Simulation summary

## vanadium iron germanide (VFe6Ge) (P4/mmm, #123)
DFT-r2SCAN results
volume of the unit cell (Z = 1): 96.08 Å³

## intermetallic Hf2PdAu3 (P4mm, #99)
DFT-PBEsol results
unit cell volume: 105.4 Å³
number of atoms in the cell: 6

## zirconium molybdenum germanide (ZrMo4Ge3) (I4/mcm, #140)
DFT-r2SCAN results
unit cell volume (32 atoms): 512.3 Å³

## W2MoS3Se3 (Cm, #8)
PBE+D3(BJ) results
unit cell volume: 335.5 Å³
number of formula units Z: 2
volume per atom: 18.64 Å³

## intermetallic Hf3Pd2Al3 (P-62m, #189)
HSE03 results
unit-cell volume: 146.9 Å³
number of formula units Z: 1
volume per atom: 18.36 Å³

## zirconium tantalum vanadium silicide (ZrTaVSi6) (P2, #3)
MACE-MPA-0 (machine-learned potential) results
unit-cell volume: 130.7 Å³
number of formula units Z: 1

## thallium titanium oxide (Tl2TiO3) (Pnma, #62)
DFT-r2SCAN results
conventional cell volume: 464.2 Å³
number of atoms in the cell: 24

## intermetallic YCuPdIn (F-43m, #216)
PET-OMat-S (machine-learned potential) results
cell volume V (16 atoms): 307.0 Å³